According to r2SCAN, Ca₂Au₅Sn [I4mm, tetragonal] has an average QTAIM atomic volume of Ca of 13.6 Å3, an average QTAIM atomic volume of Au of 26.0 Å3 and an average QTAIM atomic volume of Sn of 23.2 Å3.
According to r2SCAN+rVV10, Rb₃ZrTe₃ [C2/m, monoclinic] has an average QTAIM atomic volume of Rb of 32.0 Å3, an average QTAIM atomic volume of Zr of 19.7 Å3 and an average QTAIM atomic volume of Te of 61.1 Å3.
At the r2SCAN level, Am4Ti4O9S4 [Cm] shows an average QTAIM atomic volume of Am of 17.6 Å3, an average QTAIM atomic volume of Ti of 8.0 Å3, an average QTAIM atomic volume of O of 12.6 Å3 and an average QTAIM atomic volume of S of 24.1 Å3.
At the r2SCAN+rVV10 level, Te3Se [Im-3m] shows an average QTAIM atomic volume of Te of 30.2 Å3 and an average QTAIM atomic volume of Se of 26.8 Å3.
At the r2SCAN level, K2Te2O5 [P21/c] shows an average QTAIM atomic volume of K of 19.3 Å3, an average QTAIM atomic volume of Te of 19.8 Å3 and an average QTAIM atomic volume of O of 16.7 Å3.
According to r2SCAN+rVV10, Sr2Se3 [C2/c] has an average QTAIM atomic volume of Sr of 19.4 Å3 and an average QTAIM atomic volume of Se of 34.0 Å3.
At the r2SCAN+rVV10 level, RbSiSe₃ [P1̄, triclinic] shows an average QTAIM atomic volume of Rb of 28.7 Å3, an average QTAIM atomic volume of Si of 8.5 Å3 and an average QTAIM atomic volume of Se of 36.9 Å3.
At the r2SCAN level, ScSi₄B₁₈C [C2/m, monoclinic] shows an average QTAIM atomic volume of Sc of 10.6 Å3, an average QTAIM atomic volume of Si of 12.9 Å3, an average QTAIM atomic volume of B of 8.6 Å3 and an average QTAIM atomic volume of C of 12.4 Å3.
At the r2SCAN+U level, InAlCrF₆ [C2, monoclinic] shows an average QTAIM atomic volume of In of 31.5 Å3, an average QTAIM atomic volume of Al of 3.0 Å3, an average QTAIM atomic volume of Cr of 11.4 Å3 and an average QTAIM atomic volume of F of 15.6 Å3.
At the r2SCAN level, Nb2RhAl3 [P63/mmc] shows an average QTAIM atomic volume of Nb of 17.1 Å3, an average QTAIM atomic volume of Rh of 27.3 Å3 and an average QTAIM atomic volume of Al of 10.3 Å3.
At the r2SCAN level, Ca₆PtAu₅ [Cmmm, orthorhombic] shows an average QTAIM atomic volume of Ca of 13.5 Å3, an average QTAIM atomic volume of Pt of 33.0 Å3 and an average QTAIM atomic volume of Au of 32.3 Å3.
According to r2SCAN, V₈Os [I4/mmm, tetragonal] has an average QTAIM atomic volume of V of 12.3 Å3 and an average QTAIM atomic volume of Os of 20.8 Å3.